Calculated properties

Compound & Space group & Case & Method & low-frequency dielectric constant \\
\hline
TlAs2O6 & P-31m & - & DFT (r2SCAN) & 13.3 \\
Cs₂PbI₄ & No. 12 & - & DFT-PBEsol & 11.7 \\
SbInS3 & R3c & - & DFT (r2SCAN) & 21.8 \\
Sr₂OIBr & No. 46 & +1.5% biaxial strain in the (100) plane, other dimensions held & DFT-PBEsol & 12.4 \\
CaZn2P2 & P-3m1 & - & DFT (r2SCAN) & 17.5 \\
InScGe₂O₇ & No. 5 & on the lattice of YScGe2O7 & DFT-PBEsol & 14.2 \\
Ba₃La₄O₉ & No. 146 & - & DFT-PBEsol & 30.3 \\
CsK2Rb2F5 & C2/m & -3% uniaxial strain along [001] & DFT-PBEsol & 7.6 \\